r²SCAN predicts that TiFeGa (I4mm) (remark: doubtful; another spin order may be lower) has a magnetic moment per formula unit of 0.83 μB.
r2SCAN+rVV10 predicts that Ba2AsCl (P3m1) has a total spin moment per formula unit of 0.00 μB.